DFT results

Ba₃W₂O₉ in R3̄c, no. 167 was studied in hybrid DFT (HSE06), where its calculated band gap Eg equals 5.03 eV.
USbN in P4/nmm, no. 129 was studied in hybrid DFT (HSE06), where its calculated band gap Eg equals 0.00 eV.
TiTaPd₂Si₂ in Amm2, no. 38 was studied in DFT (r2SCAN), where its calculated band gap Eg equals 0.00 eV.
Within hybrid DFT (HSE06), y-Y₂Si₂O₇ is found to have a calculated band gap Eg of 7.09 eV.
Within hybrid DFT (HSE06), CsAgZnSe₂ in Cmme, no. 67 is found to have a calculated band gap Eg of 2.84 eV.
FeAuF₆ in R32, no. 155 was studied in hybrid DFT (HSE06), where its calculated band gap Eg equals 3.23 eV.
1T-MoS₂ (pressure: 2 GPa) was studied in WC, where its calculated band gap Eg equals 0.00 eV.
NaClF6 in C2/m was studied in hybrid DFT (HSE06), where its calculated band gap Eg equals 4.11 eV.